First-principles data

Compound, Symmetry, Functional, evGW0 direct band gap [eV]
ZnGa2GeP4, I-42m, evGW0 from r2SCAN, 2.32
InGaSe3, P3m1, evGW0 from r2SCAN, 1.65